the Pt-Al compound PtAl₇ (space group Fmmm) was studied in r²SCAN+SOC, where its unit-cell volume (Z = 4) equals 490.4 Å³.
the Mg-Sc-Ru compound MgScRu (space group P6̄2m) was studied in r2SCAN meta-GGA, where its unit cell volume equals 160.0 Å³, its number of atoms in the cell equals 9 and its volume per atom equals 17.78 Å³.
CsSb2F7 (space group C2/c) was studied in r2SCAN meta-GGA, where its volume of the unit cell (Z = 4) equals 732.4 Å³ and its volume per atom equals 18.31 Å³.
BF₇Pb₂ (space group P1̄) was studied in r²SCAN+rVV10, where its unit cell volume equals 558.0 Å³ and its number of formula units Z equals 4.